Simulation summary

formula, space group, functional, remark, magnetic moment [μB/formula unit]
Cs2 I1 La1 O6, "R-3m, #166", r²SCAN+rVV10, -, 0.00
alpha-bismuth triborate, "C2, #5", HSEsol, -, 0.00
O6 Pd1 Sb1 Sr1, "P312, #149", r2SCAN meta-GGA, -, 1.00
Bi7 Cs3 O9 Te3, "P6_3, #173", r2SCAN meta-GGA, -, 0.00
Ti2CoAl2, R3m, EV93, -, 0.48
Hf3 Ni2 Ti1, "Fd-3m, #227", r2SCAN meta-GGA, -, 0.00
Fe1 Mg3 Y4, "P4/mmm, #123", r2SCAN meta-GGA, -, 1.25
iron tetrafluoride, "Cmmm, #65", PBEsol+SOC, not the ground state, 0.00
Mg6CdIn, P-6m2, r2SCAN meta-GGA, -, 0.00
chalcopyrite copper indium diselenide, "I-42d, #122", r²SCAN+rVV10, -, 0.00
CsCd2TlP2, P4/nmm, r²SCAN+rVV10, -, 0.00
B15 Cu16 In1 S32, "P-4, #81", B3LYP, -, 0.00